First-principles data

MgHf4O9 [I-4]; r²SCAN; magnetic moment 0.00 μB/formula unit
NpAsS [P21/m]; r²SCAN (remark: the magnetic order is undecided); magnetic moment 4.0 μB/formula unit
TiMn2Fe5 [#139]; r2SCAN+rVV10 (remark: doubtful; another spin order may be lower); magnetic moment 18.94 μB/formula unit
Fe2NiZnC [P4/mmm]; WC (remark: another spin order may be lower); magnetic moment 3.03 μB/formula unit
LiCa2ZnN [#123]; r²SCAN; magnetic moment 0.00 μB/formula unit
Li8Cu5O10 [Cm]; r²SCAN; magnetic moment 0.00 μB/formula unit
Nd4CuMn3P3O4Te [#129]; r²SCAN (remark: 4f moments left out); magnetic moment 0.00 μB/formula unit
Cs2MoOBr5 [#107]; PBEsol (remark: another spin order may be lower); magnetic moment 1.00 μB/formula unit